{"compound": "LaTiN2", "space_group": "P4/nmm", "method": "r2SCAN+rVV10", "reflectivity difference ΔR between polarisations at λ = 633 nm [points]": 4}